{"formula": "CaGa2TeO6", "sg": "C2/c", "case": "free carriers (electrons)", "xc": "HSE06 + spin-orbit coupling", "Seebeck coefficient (1e+18 cm⁻³ doping, 600 K) [μV/K]": -698, "Seebeck coefficient (1e+19 cm⁻³ doping, 600 K) [μV/K]": -500, "Seebeck coefficient (1e+20 cm⁻³ doping, 600 K) [μV/K]": -302, "Seebeck coefficient (1e+21 cm⁻³ doping, 600 K) [μV/K]": -110}
{"formula": "BaYb2Sb2", "sg": "P-3m1", "xc": "r2SCAN+rVV10", "real part of the relative permittivity at 633 nm": 9.8, "imaginary dielectric function ε2(633 nm)": 2.5}
{"formula": "PbZn2O3", "sg": "Immm", "xc": "optB88-vdW", "G_Hill [GPa]": 47.24, "VRH Young's modulus [GPa]": 126.3, "polycrystalline Poisson's ratio ν (Hill average)": 0.336, "longitudinal sound speed in the polycrystalline material [km/s]": 4.802, "shear sound speed (polycrystalline) [km/s]": 2.384}
{"formula": "La2Th3Sn3B", "sg": "P63/mcm", "xc": "DFT (r2SCAN)", "average volume per atom [Å^3/atom]": 29}
{"formula": "MgPd8Te2", "sg": "C2/m", "xc": "DFT (r2SCAN)", "calculated band gap including spin-orbit coupling [eV]": 0.00}
{"formula": "Y5Rh4Ir", "sg": "P4/mmm", "xc": "DFT (r2SCAN)", "nearest-neighbour Y–Ir distance [Å]": 2.95, "nearest-neighbour Y–Rh distance [Å]": 2.95}
{"formula": "CeRhSn2", "sg": "Cmcm", "xc": "DFT (r2SCAN)", "total magnetic moment per atom [μ_B/atom]": 0.0}
{"formula": "Ba3Sc2O5F2", "sg": "I4/mmm", "xc": "DFT (r2SCAN)", "valence-band separation Ev1 − Ev2 [eV]": 0.00}
{"formula": "L10 TiGa", "case": "(110)-oriented surface", "xc": "DFT (r2SCAN)", "workfunction [eV]": 4.1}
{"formula": "Sr3Pt7In2", "sg": "R-3m", "xc": "DFT (r2SCAN)", "free-carrier plasma energy without interband screening [eV]": 3.30, "unscreened plasma energy (minimum over polarisation directions) [eV]": 2.92, "lowest bulk plasmon energy [eV]": 11.46, "localized surface plasmon resonance quality factor −ε1/ε2 at 633 nm": 0.30, "solar absorptance αs (opaque) [%]": 38, "daylight transmittance of a 10 nm film [%]": 25}
{"formula": "ZrB2 (0001) with a FeRh (111) overlayer", "xc": "r2SCAN+rVV10", "work of interfacial separation [J/m²]": 4.82, "shortest nearest-neighbor distance across the interface [Å]": 1.98, "contact potential difference [eV]": -1.46}
{"formula": "NaInSe2", "sg": "R-3m", "xc": "G0W0 from r2SCAN", "hole complexity factor (G0W0)": 1.8, "G0W0 hole effective mass along the lightest direction [m₀]": 0.63, "maximum directional hole effective mass (G₀W₀) [m₀]": 4.39, "assured G₀W₀ valence-band complexity factor": 1.4, "assured hole DOS mass mdh from single-shot GW [m₀]": 1.15}